Computed values

## La$_{3}$AsTe$_{2}$ [P$\bar{3}$m1]
r²SCAN+rVV10 results
cell volume V: 193.3 Å³
number of atoms in the cell: 6